La₄CuAg₂Ga [R3̄m] by PBEsol -> unit cell volume (hexagonal axes) 609.8 Å³, number of formula units Z 3
Li₂ZnSiSe₄ [I4̄] by r²SCAN+rVV10 -> unit cell volume 357.9 Å³, number of formula units Z 2
V₃Mn₂Co [P4/mmm] by SevenNet-0 (machine-learned potential) -> unit cell volume 72.00 Å³, number of atoms in the cell 6
Sr2PdAl [R3m] by N12 -> unit-cell volume (hexagonal axes) 393.7 Å³, number of formula units Z 3